First-principles data

HSE12 run on Ag₂HgGeSe₃Te (Cm, No. 8), (010) face, slab thickness = 4.2 Å finished: calculated minimum direct energy gap = 2.812 eV
r2SCAN with HSE06 band edges run on alpha-GaPO4 (P3121), interstitial H, in the growth that favours it most finished: defect formation energy E^f for a mid-gap Fermi level = 1.16 eV